DFT results

N6S5 (C2/c), interstitial H
functional: the study of a defect in DD-RSH-CAM (with r2SCAN+rVV10's lattice and size correction)
EA − E_VBM of the defect (DD-RSH-CAM): 3.71 eV
depth of the deepest CTL from the closest band edge (DD-RSH-CAM functional): 2.18 eV
depth of the hydrogen interstitial donor level below the conduction band edge, from DD-RSH-CAM: 2.18 eV
DD-RSH-CAM formation energy of H_i⁺ at the VBM referenced to H₂ gas: -2.19 eV